Simulation summary

According to r2SCAN+rVV10, Rb2CePuS4 in P2/m has an average electron effective mass of 11.00 m₀.

According to r2SCAN with HSE06 band edges, an O_i center in ilmenite-type ZnTiO3 in R-3 (growth conditions most conducive to defect formation) has an energy of defect formation with the Fermi level at the gap centre of 3.04 eV.

According to optB88-vdW, La2Pd2Tl in P4/mbm (remark: doubtful) has a N(E) within ~0.2 eV of EF of 0.568 states/eV per atom.

At the r²SCAN level, ordered Ba0.5Sr0.5Hf0.5Zr0.5O3 in F-43m shows a bulk elastic modulus of 161 GPa.

According to r²SCAN, SrPt5Au7 in Imm2 has an imaginary part of the interband dielectric function at 0.5 eV of 98, an imaginary part of the interband dielectric function at 0.75 eV of 47, an imaginary part of the interband dielectric function at 1 eV of 39, an imaginary part of the interband dielectric function at 1.25 eV of 30, an imaginary part of the interband dielectric function at 1.5 eV of 22 and an imaginary part of the interband dielectric function at 2 eV of 16.

At the r²SCAN level, Y2Pd2Sn in Cmmm shows a density of states at the Fermi level with spin-orbit coupling of 0.44 per eV per atom.

According to r²SCAN, CoSn4 in P3121 has a reflectivity at 450 nm of 67 %, a reflectivity at 550 nm of 66 %, a reflectivity at 633 nm of 64 % and a reflectivity at 650 nm of 64 %.

At the r²SCAN level, Yb4Ni2C5 in Pmm2 shows a Ni-site Vzz of 7.43 ×10²¹ V/m², a nickel electric field gradient (EFG) asymmetry parameter of 0.11, an unsigned quadrupole coupling constant (QCC) of Ni of 29.1 MHz and a highest NQR transition frequency for Ni of 14.6 MHz.

According to r²SCAN, La2Ag5Al3 in P-4m2 has a hyperbolic bandwidth of 0.00 eV and a mean interband ε″ (800–2500 nm) of 39.

At the r²SCAN level, LiBrF4 in I-4 shows an average electron effective mass of 2.70 m₀.

According to HSE06, a (010)-oriented GeS2 surface in Fdd2 (9.4-Å-thick slab) has a calculated direct band gap of 2.713 eV.

According to r²SCAN, a neutral V_Cu center in Cu3Se2S in Cmcm has a vacancy-induced change in total magnetic moment of 0.00 Bohr magnetons.